First-principles data

1. CaCu2O3 (space group Cmmm, no. 65): Boltzmann equation in r2SCAN+U share of the lattice thermal conductivity that is tunnelling between modes at 300 K by the Boltzmann equation in r2SCAN+U 7.51 %, mean width of the phonons, as a share of their frequency, at 300 K by the Boltzmann equation in r2SCAN+U 4.00 %
2. Ni3Mo2O8(TeO3) (space group C2/m, no. 12): Boltzmann equation in r2SCAN+U share of the lattice thermal conductivity that is tunnelling between modes at 300 K by the Boltzmann equation in r2SCAN+U 8.07 %, mean width of the phonons, as a share of their frequency, in r2SCAN+U at 300 K 1.7 %
3. Gd2TiO5 (space group Pnma, no. 62): Boltzmann equation in r2SCAN+U share of the lattice thermal conductivity that is tunnelling between modes at 300 K by the Boltzmann equation in r2SCAN+U 7.79 %, mean width of the phonons, as a share of their frequency, in r2SCAN+U at 300 K 2.2 %